Calculations on La2ScVS6 in P21/c (calculated at 600 K) with r²SCAN yield an upper cut-off frequency enclosing 50% of the integrated spectral thermal conductivity κ(ω) for 100 nm grains of 53 cm⁻¹ and an upper cut-off frequency enclosing 90% of the integrated spectral thermal conductivity κ(ω) for 100 nm grains of 222 cm⁻¹.
Calculations on Ba2CaCuGa2F14 in C2/c (calculated at 300 K) with r²SCAN yield an upper cut-off frequency enclosing 50% of the integrated spectral thermal conductivity κ(ω) for 100 nm grains of 44 cm⁻¹ and an upper cut-off frequency enclosing 90% of the integrated spectral thermal conductivity κ(ω) for 100 nm grains of 199 cm⁻¹.
Calculations on Ba2CaAl2P4 in C2/m (calculated at 300 K) with r2SCAN+rVV10 yield an upper cut-off frequency enclosing 50% of the integrated spectral thermal conductivity κ(ω) for 100 nm grains of 73 cm⁻¹ and an upper cut-off frequency enclosing 90% of the integrated spectral thermal conductivity κ(ω) for 100 nm grains of 220 cm⁻¹.
With r2SCAN+rVV10, we obtain for WO2F2 in Cmcm (calculated at 600 K) an upper cut-off frequency enclosing 50% of the integrated spectral thermal conductivity κ(ω) for 100 nm grains of 119 cm⁻¹ and an upper cut-off frequency enclosing 90% of the integrated spectral thermal conductivity κ(ω) for 100 nm grains of 826 cm⁻¹.
With r²SCAN, we obtain for Ba3Nb2O2(PO4)4 in P-1 (calculated at 300 K) an upper cut-off frequency enclosing 50% of the integrated spectral thermal conductivity κ(ω) for 100 nm grains of 60 cm⁻¹ and an upper cut-off frequency enclosing 90% of the integrated spectral thermal conductivity κ(ω) for 100 nm grains of 389 cm⁻¹.
With r2SCAN+U, we obtain for CoCO3 in Pnma (calculated at 600 K) an upper cut-off frequency enclosing 50% of the integrated spectral thermal conductivity κ(ω) for 100 nm grains of 98 cm⁻¹ and an upper cut-off frequency enclosing 90% of the integrated spectral thermal conductivity κ(ω) for 100 nm grains of 247 cm⁻¹.
Calculations on Na2CoCl4 in Pnma (calculated at 300 K) with r2SCAN+U yield an upper cut-off frequency enclosing 50% of the integrated spectral thermal conductivity κ(ω) for 100 nm grains of 37 cm⁻¹ and an upper cut-off frequency enclosing 90% of the integrated spectral thermal conductivity κ(ω) for 100 nm grains of 100 cm⁻¹.
With r2SCAN+rVV10, we obtain for Sr3Ge2P4 in P21/c (calculated at 300 K) an upper cut-off frequency enclosing 50% of the integrated spectral thermal conductivity κ(ω) for 100 nm grains of 57 cm⁻¹ and an upper cut-off frequency enclosing 90% of the integrated spectral thermal conductivity κ(ω) for 100 nm grains of 102 cm⁻¹.
With r²SCAN, we obtain for Ho3Au3Sb4 in I-43d (at 600 K) an upper cut-off frequency enclosing 50% of the integrated spectral thermal conductivity κ(ω) for 100 nm grains of 28 cm⁻¹ and an upper cut-off frequency enclosing 90% of the integrated spectral thermal conductivity κ(ω) for 100 nm grains of 76 cm⁻¹.
With r²SCAN, we obtain for CuAlSeS in I212121 (calculated at 300 K) an upper cut-off frequency enclosing 50% of the integrated spectral thermal conductivity κ(ω) for 100 nm grains of 47 cm⁻¹ and an upper cut-off frequency enclosing 90% of the integrated spectral thermal conductivity κ(ω) for 100 nm grains of 141 cm⁻¹.
Calculations on LaInPO in R-3m (calculated at 300 K) with r²SCAN yield an upper cut-off frequency enclosing 50% of the integrated spectral thermal conductivity κ(ω) for 100 nm grains of 72 cm⁻¹ and an upper cut-off frequency enclosing 90% of the integrated spectral thermal conductivity κ(ω) for 100 nm grains of 127 cm⁻¹.
Calculations on PtSe2O5 in C2/c (calculated at 600 K) with r2SCAN+rVV10 yield an upper cut-off frequency enclosing 50% of the integrated spectral thermal conductivity κ(ω) for 100 nm grains of 44 cm⁻¹ and an upper cut-off frequency enclosing 90% of the integrated spectral thermal conductivity κ(ω) for 100 nm grains of 216 cm⁻¹.
With r²SCAN, we obtain for Mg3InGaO6 in R3m (calculated at 300 K) an upper cut-off frequency enclosing 50% of the integrated spectral thermal conductivity κ(ω) for 100 nm grains of 140 cm⁻¹ and an upper cut-off frequency enclosing 90% of the integrated spectral thermal conductivity κ(ω) for 100 nm grains of 310 cm⁻¹.
Calculations on RbSb2 in C2/m (calculated at 300 K) with r2SCAN+rVV10 yield an upper cut-off frequency enclosing 50% of the integrated spectral thermal conductivity κ(ω) for 100 nm grains of 36 cm⁻¹ and an upper cut-off frequency enclosing 90% of the integrated spectral thermal conductivity κ(ω) for 100 nm grains of 81 cm⁻¹.
With r2SCAN+rVV10, we obtain for Sc3AsTe3 in P63/m (calculated at 600 K) an upper cut-off frequency enclosing 50% of the integrated spectral thermal conductivity κ(ω) for 100 nm grains of 47 cm⁻¹ and an upper cut-off frequency enclosing 90% of the integrated spectral thermal conductivity κ(ω) for 100 nm grains of 115 cm⁻¹.
Calculations on La2MnTiO6 in P21/c (calculated at 300 K) with r2SCAN+U yield an upper cut-off frequency enclosing 50% of the integrated spectral thermal conductivity κ(ω) for 100 nm grains of 64 cm⁻¹ and an upper cut-off frequency enclosing 90% of the integrated spectral thermal conductivity κ(ω) for 100 nm grains of 219 cm⁻¹.